Simulation summary

Au4Mg2Rh [I4/mmm, tetragonal] by r²SCAN -> modulus of rigidity 50.7 GPa, elastic modulus (E) 133 GPa, transverse contraction ratio 0.32, density 12.4 g cm⁻³, bulk modulus of elasticity 120 GPa, Ranganathan–Ostoja-Starzewski anisotropy index 0.58